DFT results

According to HSE06, diamond-cubic Ge (external pressure of 3 GPa) has a calculated band-gap energy of 0.92 eV.